First-principles data

Q: What does Boltzmann equation in r²SCAN+rVV10 give for CdZnPb<sub>2</sub>As<sub>4</sub> (I-4, #82)?
A: The r2SCAN+vdW average phonon linewidth-to-frequency ratio at 300 K is 1.0 %.